Calculated properties

Crystal, Space group, System, Functional, Remark, Result, measured
orthorhombic Ac3GeS2 (001), Pmma, -, RPBE, -, oxygen adsorption energy calculated with the RPBE functional -1.12 eV, -
CaSnO3, Pnma, "N on O's site, site 8d at 0.2 0.55 0.7", r2SCAN with HSE06 band edges, -, unpaired-electron count n_unp at a net charge of +3 2; unpaired-electron count n_unp at a net charge of +2 1; unpaired-electron count n_unp at a net charge of +1 2; unpaired-electron count n_unp at a net charge of 0 1; unpaired-electron count n_unp at a net charge of -1 0.00, -
rhombohedral FeKF6, R-3, on the lattice of KOsF6, DD-r2SCANH, -, maximum site-projected spin moment 3.276 Bohr magnetons, -
La2ZnO4, C2/m, "(001) surface, ending in O over La", DFT-r2SCAN, -, surface energy per unit area 0.61 J m-2, -
tetragonal Pt4Ti3, I4/mmm, +1.6% uniaxial strain along [100], DFT-r2SCAN, -, theoretical band-gap energy 0.00 eV, -
monoclinic Sn2AuBa8, C2/m, -, DFT-r2SCAN, -, electric field gradient V_zz at Sn -5.67 ×10²¹ V/m²; η_Q(Sn) 0.92, -
orthorhombic RhCa2Ge, Amm2, -, DFT-r2SCAN, -, resistivity–mean free path product along the worst axis 85.7 ×10⁻¹⁶ Ω m², -
monoclinic AgGe2As3, Cc, -, DFT-r2SCAN, -, shear modulus G 29 GPa; elastic modulus 75 GPa, -
tetragonal PbPd2Tb2, P4/mbm, -, DFT-r2SCAN, -, electric field gradient V_zz at Pd 11.6 ×10²¹ V/m²; η_Q(Pd) 0.23; magnitude of e²qQ/h at the Pd site 185 MHz; Pd NQR frequency ν_NQR (highest line) 54.9 MHz; electric field gradient V_zz at Pb 21.0 ×10²¹ V/m²; η_Q(Pb) 0.00, -
orthorhombic GaCO3F, Pna21, -, r2SCAN+rVV10, -, formation energy from the elements -1.93 eV atom⁻¹, -
LiYbSn, P-6m2, -, MACE-MPA-0 (machine-learned potential), -, lowest zone-center optical phonon frequency (negative if imaginary) 44.20 cm⁻¹, -
monoclinic iron monosilicide, P21/c, -0.8% uniaxial strain along [100], vdW-DF2, -, "electronic density of states near the Fermi level (within about 0.2 eV) 0.887 states/eV per atom; spin polarisation near the Fermi level -35.04 %; maximum site-projected spin moment 0.902 Bohr magnetons; strain energy 0.626 meV per atom; σ (uniaxial, tension positive) -2.220 GPa", -
triclinic rhenium ditelluride, P-1, -, r2SCAN+rVV10, -, energy above the convex hull 60 meV per atom; atomisation energy per atom 4.44 eV atom⁻¹; crystallographic density D_x 9.40 g/cm³; formation energy E_f calculated with spin–orbit coupling (SOC) -0.071 eV atom⁻¹, "ReTe2 (orthorhombic, Pbca): density 9.712 g/cm³ (calculated from lattice constants)"
orthorhombic Pd4Eu3P4, Pmmm, -, DFT-r2SCAN, -, Drude plasma frequency 2.80 eV; root mean square (RMS) electron velocity on the Fermi surface 2.83 ×10⁵ m/s; ρ_0 × λ 22.0 ×10⁻¹⁶ Ω m²; smallest intraband plasma frequency 2.35 eV; largest intraband plasma frequency 3.26 eV; resistivity × MFP along the best axis 17.0 ×10⁻¹⁶ Ω m², -
"PtSi/Si(111) stack, with interfacial O", -, -, DFT-r2SCAN, -, interfacial energy -0.22 J m-2, -
RbPb2NpBr8, P2/m, -, r2SCAN+rVV10, -, NN Np–Br separation 2.88 Å; NN Pb–Br separation 2.95 Å; NN Rb–Br separation 3.29 Å, -
monoclinic strontium selenite (001), P21/m, 12.5 Å film, DFT-HSE06, -, surface energy per unit area 0.25 J m-2, -
monoclinic MnCaBr6, C2, -, r2SCAN+rVV10, -, ⟨d_NN⟩ for Br 2.461 Å, -
monoclinic SnGeS2Se2, Cm, +1% biaxial strain in the (100) plane, HSE06+D3, doubtful, CBM effective mass 0.39 mₑ, -
P-1 HfZrO4(101) [baddeleyite (-101)] on F-43m ZnTe(110), -, -, r2SCAN+rVV10 with HSE06 band edges, -, VBO (HfZrO4 − ZnTe) -2.60 eV; CBO (HfZrO4 − ZnTe) 0.74 eV, -
orthorhombic TaNpCsO6, Imma, -, DFT-r2SCAN, -, atomic volume 17.2 Å³ per atom, -
HgB2C8N8, P-3m1, at 0.5 GPa, PET-MAD-S 1.6+D3(BJ) (machine-learned potential), -, atomic volume 16.2 Å³ per atom, -
rhombohedral Au3Na2KP2, R-3m, -, OFR2, -, theoretical band-gap energy 0.31 eV, -
TeSeBr, Cmcm, -, r2SCAN+rVV10, -, ratio of absorption cross-section to particle volume for a small sphere suspended in water at wavelengths of 400 to 700 nm 34 μm²/μm³; ratio of absorption cross-section to particle volume for a small sphere suspended in water at wavelengths of 700 to 1350 nm 1.1 μm²/μm³, -
monoclinic RuCoBiSrO6, Pc, -, r2SCAN+U, -, electron effective mass at 18° from c* 2.3 mₑ; m_e* (18° from [100]) 5.6 mₑ; electron effective mass m_e* along the b direction 7.4 mₑ, -
orthorhombic BiCa4AsN, Cmcm, -, r2SCAN+rVV10, -, resistivity–mean free path product along the worst axis 43.4 ×10⁻¹⁶ Ω m², -
orthorhombic Ta2ZrN4, Cmcm, -, DFT-r2SCAN, -, NN Ta–N separation 2.05 Å; NN Zr–N separation 2.22 Å, -
monoclinic CoCaSr2S6, P21/c, spins alternating (001) planes, HSEsol, -, "theoretical direct gap E_g,dir 0.397 eV; maximum site-projected spin moment 1.597 Bohr magnetons", -
Rb2CuBr2Cl2, Cmce, -, r2SCAN+rVV10 shifted to the HSE06 gap, -, theoretical onset–gap separation (E_onset − E_gap) 0.28 eV; direct-transition absorption onset at α = 10 × 10⁴ cm⁻¹ 2.84 eV; absorption coefficient at 589 nm from direct transitions 0.00 per μm; ideal PCE at 0.5 μm absorber thickness (direct transitions only) 9.8 %, -
Td-WTe2 contact to 1L arsenene, -, -, r2SCAN+rVV10, -, work of adhesion W_adh for rigid separation 0.265 J m-2; interface distance d 3.24 Å; WF of the contact 4.711 eV; E_vac(with sheet) − E_vac(without sheet) 0.060 eV, -
rhombohedral ZrScPSe, R3m, -, DFT-r2SCAN, -, ρλ perpendicular to the c-axis 34.67 10⁻¹⁶ Ω m²; ρ_0 × λ (∥ c) 95.66 10⁻¹⁶ Ω m², -
monoclinic MoGdO4F, P21/c, -, DFT-r2SCAN, -, net spin moment 0.00 μB/atom, -